DFT results

Compound	Symmetry	Case	Theory	Remark	Result
Ca2O6PtSn	P2_1/c	oxygen vacancy, crystallographic site 4e, x/a = 0.14, y/b = 0.2, z/c = 0.45	r2SCAN with HSE06 band edges	-	0–0 transition energy for electron capture starting from charge state +1 1.64 eV; reorganization energy for electron capture by the q = +1 defect 0.70 eV; mean energy of the phonons coupled to electron capture by a center of charge +1 43 meV; Huang–Rhys factor S (lower bound, electron capture, q = +1) 16.4; classical energy barrier to non-radiative electron capture by the defect in charge state +1 0.31 eV; Eem (radiative e⁻ capture, initial charge +1) 0.94 eV
HfO4Si	I4_1/amd	oxygen vacancy	HSE	-	0–0 transition energy for electron capture starting from charge state +1 4.16 eV; reorganization energy for electron capture by the q = +1 defect 1.43 eV; mean energy of the phonons coupled to electron capture by a center of charge +1 70 meV; Huang–Rhys factor S (lower bound, electron capture, q = +1) 20.4; classical energy barrier to non-radiative electron capture by the defect in charge state +1 1.30 eV; Eem (radiative e⁻ capture, initial charge +1) 2.73 eV
AlAs8In7	F-43m	arsenic on the aluminum site	r2SCAN+rVV10 with HSE06 band edges	further charges may be stable	no-phonon line energy for hole trapping by the defect in charge state 0 0.39 eV; Franck-Condon shift dFC for capture of a hole by a center of charge 0 0.13 eV; ⟨ħω⟩ (h⁺ capture, initial q = 0) 19 meV; Huang–Rhys factor S (lower bound, hole capture, q = 0) 6.6; ΔEb (classical, nonradiative hole capture, q = 0) 0.14 eV; PL peak position for radiative hole capture by the 0 charge state 0.27 eV
MgSnP2	I-42d	interstitial H	r2SCAN with HSE06 band edges	-	no-phonon line energy for hole trapping by the defect in charge state -1 1.20 eV; Franck-Condon shift dFC for capture of a hole by a center of charge -1 0.90 eV
apatite-type FO12Sr5V3	-	chlorine atom occupying an oxygen lattice site, 12i position, fractional coordinates 0.09, 0.34, 0.57	r2SCAN with HSE06 band edges	further charges may be stable	no-phonon line energy for hole trapping by the defect in charge state 0 3.65 eV; Franck-Condon shift dFC for capture of a hole by a center of charge 0 1.14 eV; ⟨ħω⟩ (h⁺ capture, initial q = 0) 70 meV; Huang–Rhys factor S (lower bound, hole capture, q = 0) 16.4; ΔEb (classical, nonradiative hole capture, q = 0) 1.37 eV; PL peak position for radiative hole capture by the 0 charge state 2.51 eV
MgP2Si	Pna2_1	silicon vacancy	r2SCAN with HSE06 band edges	further charges may be stable	0–0 transition energy for electron capture starting from charge state +1 1.78 eV; reorganization energy for electron capture by the q = +1 defect 0.74 eV; Eem (radiative e⁻ capture, initial charge +1) 1.03 eV; emission FWHM at 300 K for electron capture in charge state +1 0.48 eV
monoclinic AlNbO4	C2/m	aluminum vacancy	r2SCAN with HSE06 band edges	further charges may be stable	0–0 transition energy for electron capture starting from charge state -2 2.70 eV; reorganization energy for electron capture by the q = -2 defect 1.15 eV; mean energy of the phonons coupled to electron capture by a center of charge -2 66 meV; Huang–Rhys factor S (lower bound, electron capture, q = -2) 17.5; classical energy barrier to non-radiative electron capture by the defect in charge state -2 0.52 eV; Eem (radiative e⁻ capture, initial charge -2) 1.54 eV
Li3S4TiTl	P-43m	europium atom occupying a lithium lattice site	r2SCAN+rVV10 with HSE06 band edges	-	no-phonon line energy for hole trapping by the defect in charge state 0 2.61 eV; Franck-Condon shift dFC for capture of a hole by a center of charge 0 0.39 eV; ⟨ħω⟩ (h⁺ capture, initial q = 0) 30 meV; ΔEb (classical, nonradiative hole capture, q = 0) 3.20 eV; PL peak position for radiative hole capture by the 0 charge state 2.22 eV; full width at half maximum of the emission band at 300 K for hole capture at charge 0 0.35 eV
fluorite CeO2	-	cobalt in an interstitial position	HSE	further charges may be stable	0–0 transition energy for electron capture starting from charge state +3 2.89 eV; reorganization energy for electron capture by the q = +3 defect 1.24 eV; mean energy of the phonons coupled to electron capture by a center of charge +3 49 meV; Huang–Rhys factor S (lower bound, electron capture, q = +3) 25.1; classical energy barrier to non-radiative electron capture by the defect in charge state +3 0.55 eV; Eem (radiative e⁻ capture, initial charge +3) 1.65 eV
B5IO9Ra2	Pnn2	boron vacancy, on the 4c site with fractional coordinates (0.26, 0.99, 0.13)	r2SCAN with HSE06 band edges	further charges may be stable	no-phonon line energy for hole trapping by the defect in charge state -3 2.96 eV; Franck-Condon shift dFC for capture of a hole by a center of charge -3 1.22 eV; ⟨ħω⟩ (h⁺ capture, initial q = -3) 52 meV; ΔEb (classical, nonradiative hole capture, q = -3) 0.62 eV; PL peak position for radiative hole capture by the -3 charge state 1.74 eV; full width at half maximum of the emission band at 300 K for hole capture at charge -3 0.68 eV
Ca2ZrTiSi2O10	P-1	F on O's site, site 2i at 0.39 0.24 0.57	r2SCAN with HSE06 band edges	further charges may be stable	no-phonon line energy for hole trapping by the defect in charge state 0 3.80 eV; Franck-Condon shift dFC for capture of a hole by a center of charge 0 1.07 eV; ⟨ħω⟩ (h⁺ capture, initial q = 0) 85 meV; Huang–Rhys factor S (lower bound, hole capture, q = 0) 12.6; ΔEb (classical, nonradiative hole capture, q = 0) 1.74 eV; PL peak position for radiative hole capture by the 0 charge state 2.73 eV
HgTe3Zn2	Cc	tellurium vacancy, 4a site at (0.14, 0.09, 0.39)	r2SCAN+rVV10 with HSE06 band edges	-	0–0 transition energy for electron capture starting from charge state -1 0.77 eV; reorganization energy for electron capture by the q = -1 defect 0.77 eV; mean energy of the phonons coupled to electron capture by a center of charge -1 8 meV; Huang–Rhys factor S (lower bound, electron capture, q = -1) 101.3; classical energy barrier to non-radiative electron capture by the defect in charge state -1 0.00 eV
Ca4N4Ti	P-1	aluminum atom occupying a titanium lattice site	r2SCAN with HSE06 band edges	-	0–0 transition energy for electron capture starting from charge state 0 1.80 eV; reorganization energy for electron capture by the q = 0 defect 0.56 eV; mean energy of the phonons coupled to electron capture by a center of charge 0 55 meV; Huang–Rhys factor S (lower bound, electron capture, q = 0) 10.3; classical energy barrier to non-radiative electron capture by the defect in charge state 0 0.69 eV; Eem (radiative e⁻ capture, initial charge 0) 1.24 eV
CsF4Sb	Pbam	barium atom occupying a cesium lattice site, Wyckoff position 4h (0.14, 0.76, 0.5)	r2SCAN with HSE06 band edges	-	no-phonon line energy for hole trapping by the defect in charge state -1 4.15 eV; Franck-Condon shift dFC for capture of a hole by a center of charge -1 1.01 eV; ⟨ħω⟩ (h⁺ capture, initial q = -1) 37 meV; PL peak position for radiative hole capture by the -1 charge state 3.14 eV; full width at half maximum of the emission band at 300 K for hole capture at charge -1 0.58 eV
CaAlTaO5	C2/c	Ti on Ta's site	r2SCAN with HSE06 band edges	-	0–0 transition energy for electron capture starting from charge state 0 4.43 eV; reorganization energy for electron capture by the q = 0 defect 1.44 eV; mean energy of the phonons coupled to electron capture by a center of charge 0 60 meV; Huang–Rhys factor S (lower bound, electron capture, q = 0) 24.1; classical energy barrier to non-radiative electron capture by the defect in charge state 0 1.55 eV; Eem (radiative e⁻ capture, initial charge 0) 2.99 eV
CN2Zn	I-42d	silicon atom occupying a nitrogen lattice site	HSE	further charges may be stable	0–0 transition energy for electron capture starting from charge state 0 2.07 eV; reorganization energy for electron capture by the q = 0 defect 0.91 eV; mean energy of the phonons coupled to electron capture by a center of charge 0 90 meV; classical energy barrier to non-radiative electron capture by the defect in charge state 0 0.37 eV; Eem (radiative e⁻ capture, initial charge 0) 1.16 eV; emission FWHM at 300 K for electron capture in charge state 0 0.69 eV
N2PtS2	C2/m	sulfur vacancy	r2SCAN+rVV10 with HSE06 band edges	-	0–0 transition energy for electron capture starting from charge state +1 2.00 eV; reorganization energy for electron capture by the q = +1 defect 0.05 eV; Eem (radiative e⁻ capture, initial charge +1) 1.95 eV; emission FWHM at 300 K for electron capture in charge state +1 0.12 eV
minrecordite C2CaO6Zn	-	zinc vacancy	r2SCAN with HSE06 band edges	further charges may be stable	0–0 transition energy for electron capture starting from charge state -1 4.05 eV; reorganization energy for electron capture by the q = -1 defect 1.35 eV; mean energy of the phonons coupled to electron capture by a center of charge -1 95 meV; classical energy barrier to non-radiative electron capture by the defect in charge state -1 1.35 eV; Eem (radiative e⁻ capture, initial charge -1) 2.70 eV; emission FWHM at 300 K for electron capture in charge state -1 0.87 eV
alpha-AlF3	R-3c	magnesium atom occupying an aluminum lattice site	r2SCAN with HSE06 band edges	further charges may be stable	0–0 transition energy for electron capture starting from charge state 0 7.34 eV; reorganization energy for electron capture by the q = 0 defect 2.20 eV; mean energy of the phonons coupled to electron capture by a center of charge 0 57 meV; Huang–Rhys factor S (lower bound, electron capture, q = 0) 38.8; classical energy barrier to non-radiative electron capture by the defect in charge state 0 3.01 eV; Eem (radiative e⁻ capture, initial charge 0) 5.14 eV
AlGaS4Sr	P4/nbm	hydrogen in an interstitial position	r2SCAN with HSE06 band edges	-	no-phonon line energy for hole trapping by the defect in charge state -1 2.14 eV; Franck-Condon shift dFC for capture of a hole by a center of charge -1 1.13 eV; ⟨ħω⟩ (h⁺ capture, initial q = -1) 16 meV; Huang–Rhys factor S (lower bound, hole capture, q = -1) 70.5; ΔEb (classical, nonradiative hole capture, q = -1) 0.23 eV; PL peak position for radiative hole capture by the -1 charge state 1.01 eV
zeta-Nb2O5	-	chlorine atom occupying an oxygen lattice site, 8f site, fractional coordinates 0.11, 0.45, 0.97	r2SCAN with HSE06 band edges	further charges may be stable	no-phonon line energy for hole trapping by the defect in charge state 0 3.51 eV; Franck-Condon shift dFC for capture of a hole by a center of charge 0 0.58 eV; ⟨ħω⟩ (h⁺ capture, initial q = 0) 81 meV; Huang–Rhys factor S (lower bound, hole capture, q = 0) 7.1; ΔEb (classical, nonradiative hole capture, q = 0) 3.73 eV; PL peak position for radiative hole capture by the 0 charge state 2.93 eV
BaSi7P10	P1	P on Si's site, site 1a at 0.67 0.38 0.17	r2SCAN with HSE06 band edges	further charges may be stable	no-phonon line energy for hole trapping by the defect in charge state -1 1.16 eV; Franck-Condon shift dFC for capture of a hole by a center of charge -1 0.24 eV; ⟨ħω⟩ (h⁺ capture, initial q = -1) 32 meV; Huang–Rhys factor S (lower bound, hole capture, q = -1) 7.4; ΔEb (classical, nonradiative hole capture, q = -1) 0.89 eV; PL peak position for radiative hole capture by the -1 charge state 0.92 eV
Cu2S4SnZn	I-4	tin on the zinc site	r2SCAN with HSE06 band edges	further charges may be stable	0–0 transition energy for electron capture starting from charge state +2 0.68 eV; reorganization energy for electron capture by the q = +2 defect 0.42 eV; mean energy of the phonons coupled to electron capture by a center of charge +2 28 meV; Huang–Rhys factor S (lower bound, electron capture, q = +2) 15.2; classical energy barrier to non-radiative electron capture by the defect in charge state +2 0.04 eV
WMoS4	P-6m2	S vacancy, site 2g at 0 0 0.38	r2SCAN+rVV10 with HSE06 band edges	-	no-phonon line energy for hole trapping by the defect in charge state -1 0.95 eV; Franck-Condon shift dFC for capture of a hole by a center of charge -1 0.07 eV; PL peak position for radiative hole capture by the -1 charge state 0.88 eV; full width at half maximum of the emission band at 300 K for hole capture at charge -1 0.14 eV